Pd₃PtCu₃ (No. 148) by r²SCAN → reflectance at 450 nm 58 %, reflectance at 550 nm 64 %, reflectance at 633 nm 67 %, reflectance at 650 nm 68 %
La₂YCo₂B₂N₃ (No. 139) by r²SCAN → resistivity × MFP, worst axis 52.9 ×10⁻¹⁶ Ω m²
TeSbBr (No. 156) by r2SCAN+D3(BJ) → D_calc 5.494 g/cm³, mean distance to the closest neighbouring atom 2.987 Å, lattice parameter along the a axis 4.180 Å, c 6.576 Å, mean distance between the antimony site and the 6 closest atoms 3.001 Å
SrB₂O₄ (No. 9) by r²SCAN → conduction-band effective mass 0.56 m_0
amorphous Ge29Ga26Si14Te31 by r2SCAN with HSE06's shift (remark: a learned potential made the glass; this method failed a lab check: Tauc gap, between like materials) → calculated Tauc band gap 0.686 eV
NiMoF₆ (No. 148) by r2SCAN+rVV10 → volume 12.1 Å³/atom
BaSrSi₄O₄N₄ (No. 1) by r²SCAN (remark: signs depend on the cell's orientation) → electro-optical coefficient r42 -0.18 pm/V, electro-optical coefficient r22 0.16 pm/V, electro-optical coefficient r52 -0.14 pm/V, electro-optical coefficient r11 0.04 pm/V, electro-optical coefficient r41 -0.03 pm/V, electro-optical coefficient r63 0.00 pm/V
LaAgPb (No. 186) by GGA-PBEsol → D_calc 9.495 g/cm³, mean distance to the closest neighbouring atom 2.988 Å, lattice parameter along the a axis 4.864 Å, c 7.750 Å, mean interatomic distance between lanthanum and its 14 nearest neighbouring atoms 3.488 Å
Th3P4-type Th₃As₄, temperature: 600, bands: hse06, carriers: holes, doping: 19 by AMSET without the carriers' screening of phonons (r2SCAN's bands fitted to HSE06's, with spin-orbit coupling) → thermoelectric power from AMSET for 10¹⁹ holes/cm³ at 600 K 427 μV K⁻¹
CrFe4Co (P4/mmm) by r2SCAN with spin–orbit coupling → net spin magnetization 1.91 T
CoPd₃Pt₄ (No. 139) by r²SCAN → N(EF) including spin-orbit coupling 0.83 per eV per atom
CsCaFe₂Cl₈ (No. 12) by r2SCAN+U+rVV10 → saturation magnetic polarisation Js 0.29 T, spin polarization P at the Fermi energy -100 %
Cd₃ZnTe₄ (No. 121) by r2SCAN+rVV10 → ΔHf -0.52 eV atom⁻¹
Ca2Te3O8 (P-1) by r²SCAN → calculated direct band gap with SOC 3.59 eV
EuOs4Sb12 (Im-3) by r2SCAN0 → calculated electronic band gap 0.84 eV
Mn₂Si₃ (No. 116) by r²SCAN → D_calc 5.16 g/cm³, signed distance to the hull of all other phases (positive above) 155 meV per atom, E_coh per atom 4.22 eV atom⁻¹, electronic density of states at the Fermi level N(EF) 0.14 per eV per atom
CeCo₂Si₂ (No. 139) by r²SCAN → 400–700 nm absorption cross section per volume of a sphere in water in the small-particle limit 19 μm²/μm³, 700–1350 nm absorption cross section per volume of a sphere in water in the small-particle limit 6.0 μm²/μm³
MgBeZn₂O₄ (No. 156) by r²SCAN → frequency of the lowest Γ-point optical mode (negative values denote imaginary frequencies) 71.85 cm^-1, mean high-frequency relative permittivity 3.482, mean long-wavelength refractive index 1.866, birefringence Δn (ne − no) 0.008
Ta₈AlGaGe₂ (No. 89), +1.2% (001) biaxial strain by r2SCAN+SOC → volume 17.0 Å³/atom
PaC₂ (No. 139) by r²SCAN (remark: elastically unstable) → D_calc 10.6 g/cm³
Hf₃ZrCo₂ (No. 42) by r²SCAN → N(EF) including spin-orbit coupling 0.71 per eV per atom, cohesive energy including spin-orbit coupling 5.69 eV atom⁻¹
Zr3RhPtAuZn3 (P-6) by r²SCAN → Zr-site Vzz 4.07 ×10²¹ V/m², asymmetry parameter η of the Zr EFG tensor 0.52, size of the Zr NMR quadrupolar coupling CQ 17.3 MHz, highest nuclear quadrupole resonance frequency of zirconium 4.96 MHz, Rh-site Vzz 15.5 ×10²¹ V/m², asymmetry parameter η of the Rh EFG tensor 0.00
TiSn₉O₂₀ (No. 12), holes by HSE06 with spin–orbit coupling → absolute Seebeck coefficient S(T = 300 K) at doping level N = 1e+18 cm⁻³ 546 μV K⁻¹, absolute Seebeck coefficient S(T = 300 K) at doping level N = 1e+19 cm⁻³ 349 μV K⁻¹, absolute Seebeck coefficient S(T = 300 K) at doping level N = 1e+20 cm⁻³ 166 μV K⁻¹, absolute Seebeck coefficient S(T = 300 K) at doping level N = 1e+21 cm⁻³ 45 μV K⁻¹
K₅H₄Cl (No. 166) by TPSS (remark: doubtful) → conduction-band effective mass 0.68 m_0
BaHf(PO₄)₂ (No. 12), native O interstitial, at the allowed chemical potentials that minimize its formation energy by r2SCAN with HSE06 band edges (remark: further charges may be stable) → formation energy in the 0 charge state with the Fermi level at the valence band maximum 2.92 eV, formation energy in the -1 charge state with the Fermi level at the valence band maximum 6.42 eV, formation energy in the -2 charge state with the Fermi level at the valence band maximum 9.86 eV
Ba2La12PdTe13 (R-3), (3-1-24) surface by r²SCAN (remark: on (3−1−24), next to La and Pd) → kinetic barrier to dissociative adsorption of H₂ gas with the r2SCAN meta-GGA 0.05 eV, kinetic barrier to dissociation of surface-bound H₂ with the r2SCAN meta-GGA 0.22 eV, DFT-r2SCAN transition-state energy for bond cleavage in H₂ 0.05 eV, energy of dissociatively adsorbed H₂ with adjacent fragments, using the r²SCAN functional -1.21 eV
ZrMn2Ni9 (P4/mmm) by r²SCAN → optical dielectric constant (real part, 633 nm) 6.9, imaginary permittivity ε″ at 633 nm 33
cubic struvite analogue CsMgAsO₄·6H₂O by HSE → ε∞ 2.24, n 1.50, refractive index anisotropy (Δn) 0.000, sub-bandgap reflectance 0.040, clamped-ion polarisability 18.4 Å³ per formula unit
In₄AsP₃ (No. 38) by r2SCAN with spin–orbit coupling (remark: The undoped crystal's own electrons and holes change the coefficient by 10 μV/K or more up to 10¹⁸ per cm³ at 900 K, and the second set's often at heavier doping and lower temperature too. Those values hang on the gap, and on giving electrons and holes the same relaxation time. r2SCAN usually makes a gap too narrow. HSE06 gives these bands a gap of 1.06 eV) → intrinsic a-axis thermopower at 600 K -428 μV K⁻¹, intrinsic a-axis thermopower at 900 K -270 μV K⁻¹, intrinsic Seebeck coefficient along the b axis at 600 K -499 μV K⁻¹, intrinsic Seebeck coefficient along the b axis at 900 K -308 μV K⁻¹, undoped c-axis Seebeck coefficient at 600 K -471 μV K⁻¹, undoped c-axis Seebeck coefficient at 900 K -293 μV K⁻¹
KAcSeS (No. 160) by r2SCAN+rVV10 → energy above hull (E_hull) 3 meV per atom, E_coh per atom 4.78 eV atom⁻¹, D_calc 4.85 g/cm³, formation energy per atom including spin-orbit coupling -2.139 eV atom⁻¹
Ca₄MgZnIn₂ (No. 166) by r²SCAN → ΔHf -0.40 eV atom⁻¹
Nb2Se2S (P21/m) by r²SCAN → C46 10.8 GPa